Computed values

[r²SCAN+U] Sr₂V₀.₇₅Fe₀.₂₅O₄ (I4/mmm, tetragonal), chemically disordered alloy (remark: One of its two starts of the spins gave no result, and may have been far lower, so its energies are only upper limits): E_f = -2.92 eV/atom
[r2SCAN meta-GGA] NiCo₄VS₈ (R3m, rhombohedral): basal-plane hole effective mass = 1.7 m_0, mh* along c = 1.4 m_0
[HSE06 hybrid DFT] TaVO₅ (P4/n, tetragonal): calculated minimum direct band gap = 3.44 eV, bandgap calculated with spin–orbit coupling (SOC) = 3.32 eV, calculated smallest same-k valence-to-conduction gap with SOC = 3.43 eV
[r²SCAN+U+rVV10] KHgMnCl₅ (C2/c, monoclinic): size of the spin moment per manganese atom with spin-orbit interaction included = 4.32 Bohr magnetons
[r2SCAN meta-GGA] Sr₂MgGe₂O₇ (P4̄2₁m, tetragonal): maximum e33 over all directions = 0.07 C/m², longitudinal d_max = 1.3 pC/N, largest shear component of the piezoelectric strain tensor = 4.1 pC/N, magnitude of the hydrostatic piezoelectric coefficient dh = 0.0 pC/N, effective g33 along the optimum direction = 16.2 mV m/N, largest electromechanical coupling k_t² = 0.0 %
[HSE06 hybrid DFT] monoclinic zirconium oxide (P2₁/c, monoclinic), Ru replacing Zr (RuZr) (remark: further charges may be stable): PL band maximum ħω_max for radiative capture of a CBM electron in charge state 0 = 1.61 eV
[r2SCAN meta-GGA] Zr₂Pd₂CuAuIn₂ (P4̄m2, tetragonal): Zr 4d PDOS at EF (states/eV/Zr atom) = 0.81, Pd 4d PDOS at EF (states/eV/Pd atom) = 0.19, Cu 3d PDOS at EF (states/eV/Cu atom) = 0.099, Au 5d PDOS at EF (states/eV/Au atom) = 0.13, In 5s PDOS at EF (states/eV/In atom) = 0.018, In 5p PDOS at EF (states/eV/In atom) = 0.29
[r2SCAN meta-GGA] ordered Sr₀.₅Ca₁.₅Zn (P4mm, tetragonal): Zn 3d orbital occupancy per atom = 10, Zn 3d-band center vs. EF (occupied states) = -7.13 eV